Task: estimate the HSE result for Ag2AlAsSe4 [No. 82].
Answer: calculated energy gap 1.48 eV

Task: estimate the r2SCAN+rVV10 result for single-layer GeSe supported on Os (10-10) (remark: the sheet didn't stay whole).
Answer: unrelaxed W_sep 3.59 J/m2, WF of the contact 5.18 eV and vacuum-level shift ΔE_vac upon sheet adsorption -0.559 eV

Q: What does r²SCAN give for AgAlGeO4 [No. 82] (at a temperature of 600 K)?
A: The median mean free path of heat-carrying phonons is 3.9 nm, the median phonon group velocity (heat-carrying modes) is 2.1 km/s and the median relaxation time τ of the heat carriers is 2.2 ps.

Task: estimate the r2SCAN with HSE06 band edges result for a vacancy on the silicon sublattice in SrMg3SiN4 [No. 88] (at the chemical potential limit most favorable to the defect).
Answer: energy of formation for net charge +4 with the electron chemical potential at the VBM 1.71 eV, energy of formation for net charge +3 with the electron chemical potential at the VBM 1.95 eV, energy of formation for net charge +2 with the electron chemical potential at the VBM 3.07 eV, energy of formation for net charge +1 with the electron chemical potential at the VBM 4.65 eV, energy of formation for net charge -1 with the electron chemical potential at the VBM 8.09 eV and energy of formation for net charge -2 with the electron chemical potential at the VBM 9.96 eV

Task: estimate the r2SCAN+rVV10 result for amorphous C59H32Si9 at 2.151 g/cm³ (remark: a learned potential made the glass; this method failed its lab check; its conductivities tend to be low).
Answer: κAF at 300 K 1.05 W m⁻¹ K⁻¹ and α(300 K) 0.556 mm²/s

Q: What does r2SCAN + SOC give for holes in CsNb(PO4)2 [C2/m] (remark: The holes are so heavy that they may hop rather than move in bands, which the calculation assumes)?
A: The 600 K Seebeck coefficient when doped to 1e+18 carriers per cubic centimeter is 781 μV/K, the 600 K Seebeck coefficient when doped to 1e+19 carriers per cubic centimeter is 583 μV/K, the 600 K Seebeck coefficient when doped to 1e+20 carriers per cubic centimeter is 385 μV/K and the 600 K Seebeck coefficient when doped to 1e+21 carriers per cubic centimeter is 189 μV/K.

Task: estimate the r²SCAN result for an indium-for-strontium substitution in orthorhombic SrSnO3 [No. 62] (1 out of 8).
Answer: a 5.727 Å, unit-cell edge length b 8.129 Å, c-axis lattice parameter 5.704 Å, average of the 8 shortest interatomic distances from the doping site 2.609 Å and relative change in volume per atom 0.154 %

Q: What does r²SCAN give for LaY2Sc2 [P4/mbm]?
A: The La 5d partial density of states at the Fermi level per eV per La atom is 0.74, the La 4f partial density of states at the Fermi level per eV per La atom is 0.13, the Y 4d partial density of states at the Fermi level per eV per Y atom is 0.88 and the Sc 3d partial density of states at the Fermi level per eV per Sc atom is 1.03.